Simulation summary

r²SCAN gives YZnAl2 (Cmcm, orthorhombic) a DOS at EF of 0.60 per eV per atom.
r²SCAN gives YScGe (P-62m, hexagonal) a DOS at EF of 0.36 per eV per atom.
r²SCAN predicts that Ni4PdPt3 (P4/mmm, tetragonal) has a DOS at EF of 0.89 per eV per atom.
r2SCAN+rVV10 gives In4Bi5 (C2/m, monoclinic) a DOS at EF of 0.54 per eV per atom.
r²SCAN predicts that BaMgPtGe2 (I-4m2, tetragonal) has a DOS at EF of 0.35 per eV per atom.
r²SCAN gives BaRh2GaAs (I4mm, tetragonal) a DOS at EF of 0.25 per eV per atom.
r²SCAN gives Ni2RhIr2 (P-3m1, trigonal) a DOS at EF of 1.09 per eV per atom.
r²SCAN gives UPuRuPd (F-43m, cubic) a DOS at EF of 0.48 per eV per atom.
r²SCAN predicts that La2Ag2Sn (Immm) has a DOS at EF of 0.78 per eV per atom.
r²SCAN predicts that MgZr6Zn5 (Immm, orthorhombic) has a DOS at EF of 0.22 per eV per atom.
r²SCAN predicts that Pr2Co3Ge5 (Ibam, orthorhombic) has a DOS at EF of 0.52 per eV per atom.
r²SCAN gives HfRu4Ga3 (Pmmm) a DOS at EF of 0.73 per eV per atom.
r²SCAN predicts that SrPtAgAl5 (Imm2, orthorhombic) has a DOS at EF of 0.26 per eV per atom.
r²SCAN predicts that Rh4Al21 (Cmce) has a DOS at EF of 0.22 per eV per atom.
r²SCAN predicts that Sc2Ga3Si2 (C2/m, monoclinic) has a DOS at EF of 0.27 per eV per atom.
r²SCAN gives W3Cr3B4 (Amm2, orthorhombic) a DOS at EF of 0.42 per eV per atom.